| compound | space group | case | theory | lowest zone-centre optic mode frequency (negative when imaginary) [cm⁻¹] |
|---|---|---|---|---|
| Al7P2As3Sb2 | No. 160 | (10-10)-plane biaxial strain: +3% | r²SCAN | 37.79 |